Formula, Space group, Functional, Remark, Result
La2CrO6, C2/c, r2SCAN, -, cell volume V 513.0 Å³; number of atoms in the cell 36; volume per atom 14.25 Å³
tiemannite (HgSe), -, PBE+D3(BJ), -, cell volume V 236.7 Å³; number of atoms in the cell 8; volume per atom 29.59 Å³
Cu3BiS4, P-43m, PBEsol, -, cell volume V 158.7 Å³; number of formula units Z 1
VRh2Sn, I4/mmm, PBEsol, -, cell volume V 118.5 Å³; number of atoms in the cell 8
CoPd, P4/nmm, r2SCAN, -, cell volume V (4 atoms) 52.12 Å³; volume per atom 13.03 Å³
TaWAl, P-6m2, r2SCAN, -, cell volume V (3 atoms) 50.29 Å³
Ta2MoCo6Al3, P4/mmm, EAM (force field), doubtful: it relaxed to a cell whose proportions differ from the given one's by over 8%, cell volume V 165.6 Å³; number of atoms in the cell 12
cubic LaCoO3, Pm-3m, PBEsol, -, cell volume V 53.89 Å³; number of atoms in the cell 5
SnCdO2, P21/m, MACE-MPA-0+D3(BJ) (machine-learned potential), -, cell volume V 134.6 Å³; number of atoms in the cell 8
scheelite HfGeO4, -, SevenNet-0 (machine-learned potential), -, cell volume V (Z = 4) 252.8 Å³; volume per atom 10.53 Å³
RbPtO6I, P312, MACE-MPA-0 (machine-learned potential), -, cell volume V (9 atoms) 155.3 Å³
Cu5NiCo2, I4/mmm, PBEsol, -, cell volume V 175.9 Å³; number of formula units Z 2; volume per atom 11.00 Å³
PtS2Cl2, C2/m, r2SCAN+D3(BJ), -, cell volume V (10 atoms) 207.5 Å³
LiMgRhSn, F-43m, r2SCAN, -, cell volume V (Z = 4) 258.7 Å³
Sr5YIn6, Immm, r2SCAN, -, cell volume V (Z = 2) 768.0 Å³; volume per atom 32.00 Å³
Bi4Te2Se, R-3m, PET-MAD-S 1.6 (machine-learned potential), -, cell volume V (hexagonal axes) 719.3 Å³; number of atoms in the cell 21; volume per atom 34.25 Å³